| Compound | Symmetry | Case | Functional | Remark | Result |
|---|---|---|---|---|---|
| amorphous 78.8SiO₂–16.4Y₂O₃–4.8Al₂O₃ (mol%) | - | - | r²SCAN+rVV10 | a learned potential made the glass | harmonic specific heat at 100 K 0.237 kJ/(kg K); harmonic specific heat at 150 K 0.363 kJ/(kg K); harmonic specific heat at 200 K 0.465 kJ/(kg K); harmonic specific heat at 250 K 0.548 kJ/(kg K); harmonic specific heat at 300 K 0.616 kJ/(kg K); harmonic specific heat at 400 K 0.716 kJ/(kg K) |
| K₂Fe₂Br₇ | P1̄ | - | HSE | - | largest magnitude of the magnetisation integrated over one Fe-centred atomic sphere 3.92 Bohr magnetons; largest magnitude of the magnetisation integrated over one Br-centred atomic sphere 0.15 Bohr magnetons |
| WSe₅ | P1̄ | - | r²SCAN+rVV10 | - | crystallographic density Dx 5.98 g/cm³; energy relative to competing phases 34 meV per atom; atomisation energy per atom 3.92 eV atom⁻¹ |
| BaSb₂ | P2₁/m | valence-band holes | r²SCAN + SOC | The undoped crystal's own electrons and holes change the coefficient by 10 μV/K or more up to 10²⁰ per cm³ at 300 K, up to 10²⁰ at 600 K and up to 10²⁰ at 900 K, and the second set's often at heavier doping and lower temperature too. Those values, of which some even have their sign reversed, hang on the overlap, and on giving electrons and holes the same relaxation time. r2SCAN can close a real gap. HSE06 gives these bands no gap | thermoelectric power at 300 K and a carrier density of 1e+18 cm⁻³ -23 μV/K; thermoelectric power at 300 K and a carrier density of 1e+19 cm⁻³ -19 μV/K; thermoelectric power at 300 K and a carrier density of 1e+20 cm⁻³ 25 μV/K; thermoelectric power at 300 K and a carrier density of 1e+21 cm⁻³ 14 μV/K |
| Tb₃ReO₇ | Amm2 | - | r²SCAN and HSE06 | - | ε∞ 4.49; ionic contribution to the dielectric constant 15.7; refraction index 2.12; birefringence 0.036; normal-incidence reflectivity from ε∞ 0.129; electronic polarizability 18.5 Å³ per formula unit |
| Rb₂ZnAsH | P2₁/m | - | r²SCAN + SOC | - | SOC-induced valence-band spin splitting 0.00 meV; valence-band spin-splitting coefficient α 0.00 eV Å; conduction-band spin splitting 0.00 meV; spin-splitting coefficient α for conduction electrons 0.00 eV Å |
| Sc₂IrCu | P4/mmm | - | r²SCAN | - | number of 3d electrons per scandium atom in filled states 1.9; centre of gravity of the occupied Sc 3d states with respect to the Fermi energy -2.48 eV; number of 5d electrons per iridium atom in filled states 8.1; centre of gravity of the occupied Ir 5d states with respect to the Fermi energy -3.00 eV; number of 3d electrons per copper atom in filled states 9.7; centre of gravity of the occupied Cu 3d states with respect to the Fermi energy -3.40 eV |
| BN | - | Pd migration by the interstitial mechanism, zinc-blende, charge 0 | CCSD(T) embedded in RPA+ | HSE06's own value at that k-point differs by 0.30 eV from that with the cell's usual sampling, so the defect's levels disperse or its state differs; It changes RPA+ by unusually much, and no larger region or basis confirmed that; this method missed its lab check | migration barrier in all three dimensions 1.99 eV |
| FeTi2O5 | Cmcm | - | r²SCAN+U | - | second-order elastic constant C44 62.5 GPa; second-order elastic constant C55 63.1 GPa; second-order elastic constant C66 50.6 GPa |
| Zn2SiO4 | I-42d | F on O's site, in the growth that favours it most | r²SCAN with HSE06 band edges | further charges may be stable | ΔEf(q = +1) with the Fermi energy at the VBM -2.48 eV; ΔEf(q = -1) with the Fermi energy at the VBM 6.82 eV |
| La3AtO7 | Cmcm | - | HSE | - | calculated smallest valence-to-conduction band separation at the same k-point 2.99 eV; calculated band gap including spin-orbit coupling 2.02 eV; calculated minimum direct band gap with spin-orbit coupling 2.18 eV |
| Ag₃PuCl₆ | R3̄ | - | r²SCAN+rVV10 | - | magnetisation μ0M 0.23 T |
| CsNpVBr₆ | P312 | - | r²SCAN+U | - | shortest V–Br distance 2.68 Å; shortest Np–Br distance 2.91 Å; shortest Cs–Br distance 3.64 Å |
| Sr₂HgPBi | P2₁/m | - | MACE-MPA-0 (machine-learned potential) | without LO-TO splitting | top zone-centre optical mode 299 1/cm |
| CrFe₂PtN | P4/mmm | - | r²SCAN + SOC | - | orbital moment per Pt atom (M ∥ a) 0.090 Bohr magnetons; orbital moment per N atom (M ∥ a) 0.001 Bohr magnetons |
| MnRhZnGa | F-43m | - | r²SCAN + SOC | - | orbital moment per Mn atom (M ∥ a) 0.013 Bohr magnetons; orbital moment per Rh atom (M ∥ a) 0.002 Bohr magnetons |